Zr3Pd2Zn7 in R-3m was studied in r2SCAN, where its (ρλ)_max (worst transport axis) equals 17.1 ×10⁻¹⁶ Ω m² and its transport spin polarisation equals -7 %.
Within r²SCAN+rVV10, La3IrAs in Cmcm is found to have a (ρλ)_max (worst transport axis) of 37.7 ×10⁻¹⁶ Ω m² and a transport spin polarisation of -10 %.
Within r²SCAN+rVV10, SrZn2Bi2 in Fmmm is found to have a (ρλ)_max (worst transport axis) of 156 ×10⁻¹⁶ Ω m².
TmCo12B6 in R-3m was studied in r2SCAN, where its (ρλ)_max (worst transport axis) equals 16.7 ×10⁻¹⁶ Ω m² and its transport spin polarisation equals 53 %.